DFT results

r2SCAN run on CuAg4Ga2 [Cmmm] finished: plasma frequency = 6.51 eV, rms Fermi velocity = 9.90 ×10⁵ m/s, resistivity times mean free path = 12.1 ×10⁻¹⁶ Ω m², lowest plasma frequency = 4.61 eV, highest plasma frequency = 7.74 eV, resistivity times mean free path along best axis = 8.92 ×10⁻¹⁶ Ω m²
r2SCAN run on CoTi5N6 [C2/m] finished: plasma frequency = 2.29 eV, rms Fermi velocity = 2.33 ×10⁵ m/s, resistivity times mean free path = 23.8 ×10⁻¹⁶ Ω m², lowest plasma frequency = 1.26 eV, highest plasma frequency = 3.07 eV, resistivity times mean free path along best axis = 14.4 ×10⁻¹⁶ Ω m²
r2SCAN run on CoIn [P6/mmm] finished: plasma frequency = 4.52 eV, rms Fermi velocity = 5.20 ×10⁵ m/s, resistivity times mean free path = 15.4 ×10⁻¹⁶ Ω m², lowest plasma frequency = 3.61 eV, highest plasma frequency = 5.95 eV, resistivity times mean free path along best axis = 9.81 ×10⁻¹⁶ Ω m²
r2SCAN run on Y6Ru2Al [Immm] finished: plasma frequency = 1.51 eV, rms Fermi velocity = 1.59 ×10⁵ m/s, resistivity times mean free path = 38.0 ×10⁻¹⁶ Ω m², lowest plasma frequency = 1.45 eV, highest plasma frequency = 1.62 eV, resistivity times mean free path along best axis = 33.5 ×10⁻¹⁶ Ω m²
r2SCAN run on Sc3ZrN3 [I-43m] finished: plasma frequency = 2.02 eV, rms Fermi velocity = 2.52 ×10⁵ m/s, resistivity times mean free path = 32.6 ×10⁻¹⁶ Ω m²
r2SCAN run on Zr4PdCu3 [Cm] finished: plasma frequency = 2.10 eV, rms Fermi velocity = 2.13 ×10⁵ m/s, resistivity times mean free path = 25.2 ×10⁻¹⁶ Ω m², lowest plasma frequency = 1.83 eV, highest plasma frequency = 2.22 eV, resistivity times mean free path along best axis = 21.0 ×10⁻¹⁶ Ω m²
r2SCAN run on Ba2RhAg [Amm2] finished: plasma frequency = 1.28 eV, rms Fermi velocity = 3.42 ×10⁵ m/s, resistivity times mean free path = 109 ×10⁻¹⁶ Ω m², lowest plasma frequency = 0.92 eV, highest plasma frequency = 1.71 eV, resistivity times mean free path along best axis = 65.2 ×10⁻¹⁶ Ω m²
r2SCAN run on YZrPt [Pnma] finished: plasma frequency = 2.68 eV, rms Fermi velocity = 2.84 ×10⁵ m/s, resistivity times mean free path = 21.6 ×10⁻¹⁶ Ω m², lowest plasma frequency = 2.29 eV, highest plasma frequency = 3.01 eV, resistivity times mean free path along best axis = 17.5 ×10⁻¹⁶ Ω m²
r2SCAN run on ordered Zr0.75Ti0.25N [R-3m] finished: plasma frequency = 6.79 eV, rms Fermi velocity = 7.66 ×10⁵ m/s, resistivity times mean free path = 8.70 ×10⁻¹⁶ Ω m², lowest plasma frequency = 6.71 eV, highest plasma frequency = 6.94 eV, resistivity times mean free path along best axis = 8.65 ×10⁻¹⁶ Ω m²
r2SCAN run on La2Pd3Ga2 [Cmcm] finished: plasma frequency = 2.86 eV, rms Fermi velocity = 3.37 ×10⁵ m/s, resistivity times mean free path = 22.4 ×10⁻¹⁶ Ω m², lowest plasma frequency = 2.34 eV, highest plasma frequency = 3.40 eV, resistivity times mean free path along best axis = 16.1 ×10⁻¹⁶ Ω m²
r2SCAN+rVV10 run on TlICl5 [C2/c] finished: plasma frequency = 2.18 eV, rms Fermi velocity = 7.56 ×10⁵ m/s, resistivity times mean free path = 78.2 ×10⁻¹⁶ Ω m², lowest plasma frequency = 0.13 eV, highest plasma frequency = 3.77 eV, resistivity times mean free path along best axis = 26.3 ×10⁻¹⁶ Ω m²
r2SCAN run on La2PdPt [R-3m] finished: plasma frequency = 4.61 eV, rms Fermi velocity = 6.32 ×10⁵ m/s, resistivity times mean free path = 15.5 ×10⁻¹⁶ Ω m², lowest plasma frequency = 4.59 eV, highest plasma frequency = 4.62 eV, resistivity times mean free path along best axis = 15.3 ×10⁻¹⁶ Ω m²
r2SCAN run on CuCoAlSe4 [P4_122] finished: plasma frequency = 1.79 eV, rms Fermi velocity = 2.05 ×10⁵ m/s, resistivity times mean free path = 33.0 ×10⁻¹⁶ Ω m², lowest plasma frequency = 1.64 eV, highest plasma frequency = 1.86 eV, resistivity times mean free path along best axis = 31.7 ×10⁻¹⁶ Ω m²
r2SCAN run on Sc4NiGe8 [Pmm2] finished: plasma frequency = 4.09 eV, rms Fermi velocity = 6.46 ×10⁵ m/s, resistivity times mean free path = 20.1 ×10⁻¹⁶ Ω m², lowest plasma frequency = 2.01 eV, highest plasma frequency = 5.14 eV, resistivity times mean free path along best axis = 13.2 ×10⁻¹⁶ Ω m²
r2SCAN+rVV10 run on SrAl [P6_3/mmc] finished: plasma frequency = 2.10 eV, rms Fermi velocity = 3.88 ×10⁵ m/s, resistivity times mean free path = 47.0 ×10⁻¹⁶ Ω m², lowest plasma frequency = 1.43 eV, highest plasma frequency = 2.37 eV, resistivity times mean free path along best axis = 37.9 ×10⁻¹⁶ Ω m²
r2SCAN+U run on YbV4O8 [P2_1/c] finished: plasma frequency = 0.16 eV, rms Fermi velocity = 0.24 ×10⁵ m/s, resistivity times mean free path = 560 ×10⁻¹⁶ Ω m², lowest plasma frequency = 0.15 eV, highest plasma frequency = 0.17 eV, resistivity times mean free path along best axis = 553 ×10⁻¹⁶ Ω m²